Calculated properties

At the DFT-PBE level, a (0 1 0) slab of ordered NbAs0.5P0.5 (Imm2, #44) (thickness t = 3.4 Å) shows a γ_surf of 1.81 J/m².

According to DFT-r2SCAN, a (4 0 1) slab of HfZr2 (Cmcm, #63) has a γ_surf of 1.94 J/m².

At the DFT-r2SCAN level, a (0001) slab of Ni2GaSn2 (P-3m1, #164) (spin polarization neglected) shows a γ_surf of 0.11 J/m².

According to SevenNet-l3i5 (machine-learned potential), the (10-10) surface of Cr2C (P-3m1) (4.9 Å film) has a γ_surf of 3.08 J/m².

According to DFT-PBE, a (0 0 1) slab of TlNi2Se2 (I4/mmm, #139) (another termination, nonmagnetic calculation) has a γ_surf of 0.22 J/m².